## Sc4Rh3Ge (Pmmm)
r2SCAN results
imaginary dielectric function ε_2 (interband only) at 3 eV: 10
imaginary dielectric function ε_2 (interband only) at 5 eV: 12